Q: What does HSEsol give for AgCuInGaTe4 (I-4)?
A: The unit cell volume (16 atoms) is 472.6 Å³.

Q: What does r²SCAN give for Cr2F5 (C2/c)?
A: The unit cell volume is 358.1 Å³ and the number of formula units Z is 4.

Task: estimate the PBEsol result for potassium lutetium tetrafluoride (R-3m).
Answer: unit cell volume (hexagonal axes) 274.2 Å³, number of atoms in the cell 18 and volume per atom 15.24 Å³

Task: estimate the r²SCAN+U result for dilithium manganese silicate (I-4).
Answer: unit cell volume 170.2 Å³, number of formula units Z 2 and volume per atom 10.64 Å³

Q: What does HSE06 give for AgCuSrTe2 (I-4m2)?
A: The unit cell volume (10 atoms) is 264.6 Å³ and the volume per atom is 26.46 Å³.

Q: What does MACE-MPA-0 (machine-learned potential) give for AgSbAs2 (I-42d)?
A: The unit cell volume (16 atoms) is 446.4 Å³ and the volume per atom is 27.90 Å³.

Q: What does r²SCAN+rVV10 give for MoHfS2Te2 (P3m1)?
A: The unit cell volume is 142.3 Å³ and the number of formula units Z is 1.

Task: estimate the PET-OMat-S+D3(BJ) (machine-learned potential) result for hawleyite (cadmium monosulfide).
Answer: unit cell volume 201.5 Å³ and number of atoms in the cell 8

Q: What does r²SCAN+U give for Fe4BaSb2O12 (I4/m)?
A: The unit cell volume is 953.0 Å³ and the number of atoms in the cell is 76.

Q: What does r²SCAN give for Co15Mg2Lu2 (P-3m1)?
A: The unit cell volume is 250.0 Å³ and the number of formula units Z is 1.

Q: What does r²SCAN give for Pd7Fe (Fm-3m)?
A: The unit cell volume (Z = 4) is 469.8 Å³.

Task: estimate the PBE result for TiZrN (Cmmm).
Answer: unit cell volume (12 atoms) 171.3 Å³

Q: What does PBEsol give for SrTiO3 (R3m)?
A: The unit cell volume (hexagonal axes, 15 atoms) is 179.7 Å³ and the volume per atom is 11.98 Å³.

Task: estimate the PBEsol+D3(BJ) result for purple plague (AuAl2) (Fm-3m).
Answer: unit cell volume 211.1 Å³ and number of formula units Z 4

Task: estimate the vdW-DF3-opt2 result for Cr2GeC MAX phase (P63/mmc).
Answer: unit cell volume 88.56 Å³ and number of atoms in the cell 8

Task: estimate the MACE-MPA-0 (machine-learned potential) result for Co3Re2CuSi3 (Amm2) (remark: doubtful: it relaxed to a cell whose proportions differ from the given one's by over 8%).
Answer: unit cell volume 214.9 Å³, number of formula units Z 2 and volume per atom 11.94 Å³